DFT results

NiTi2Zr [No. 63] | r²SCAN | unit-cell volume (16 atoms) 271.0 Å³
Co6NiPdSi8 [No. 146] | DFT-LDA | cell volume V (hexagonal axes) 518.2 Å³ | number of formula units Z 3
wurtzite-derived Mg2N3Sb | HSE | unit cell volume (24 atoms) 322.1 Å³
AgAlMg2 [No. 63] | r²SCAN | cell volume (16 atoms) 302.4 Å³ | volume per atom 18.90 Å³
HgLaPb [No. 186] | GGA-PBEsol | cell volume (Z = 2) 167.3 Å³
Sc4C2F [R-3m] | SevenNet-l3i5 (machine-learned potential) | volume of the unit cell (hexagonal axes, 21 atoms) 324.5 Å³
MnCo [Pm-3m] | MEAM (force field) | unit cell volume (2 atoms) 22.77 Å³
Ba3Se6W [No. 225] | PET-MAD-S 1.6 (machine-learned potential) | cell volume 1310 Å³ | number of formula units Z 4
Cs2Na2SeTe [No. 99] | SevenNet-0 (machine-learned potential) | unit cell volume 226.5 Å³ | number of formula units Z 1
marcasite-type nickel diarsenide | PET-OMat-S (machine-learned potential) | unit cell volume 99.40 Å³ | number of formula units Z 2
Ba6CaSr2Zn3 [No. 35] | PET-OMAD-S (machine-learned potential) | volume of the conventional unit cell (Z = 2) 995.9 Å³
C2GePb2Sn [No. 44] | GGA-PBEsol | cell volume (12 atoms) 256.2 Å³
B (elemental boron) [No. 58] | r²SCAN+rVV10 | unit cell volume 194.9 Å³ | number of atoms in the cell 28
wurtzite aluminum monophosphide | r²SCAN+D3(BJ) | unit-cell volume 81.23 Å³ | number of formula units Z 2 | volume per atom 20.31 Å³
AgHg2InSc4 [No. 166] | r²SCAN | conventional cell volume (hexagonal axes) 513.4 Å³ | number of formula units Z 3
N7Sc6Y [No. 166] | GGA-PBEsol | cell volume V (hexagonal axes, Z = 3) 486.0 Å³
Mg3Ni4Sr2Zn3 [No. 65] | GGA-PBEsol | cell volume 426.0 Å³ | number of atoms in the cell 24
CuS2Y [No. 122] | r²SCAN | unit cell volume 369.6 Å³ | number of atoms in the cell 16
C4Cr2MoTa [No. 10] | MACE-MPA-0 (machine-learned potential) | cell volume V (Z = 1) 76.34 Å³
LaPt2Sn [No. 194] | r²SCAN | unit cell volume (8 atoms) 177.7 Å³
Zn2SiO4 (zinc orthosilicate) [No. 122] | CAM-B3LYP+SOC | unit cell volume 318.7 Å³ | number of atoms in the cell 28
Cl3CuNa [No. 62] | r²SCAN | cell volume V (20 atoms) 420.6 Å³
Fe2NiPt [No. 47] | GGA-PBEsol | volume of the conventional unit cell 48.65 Å³ | number of formula units Z 1
BeMnTe2 [No. 122] | DFT-LDA | conventional cell volume 385.3 Å³ | number of atoms in the cell 16 | volume per atom 24.08 Å³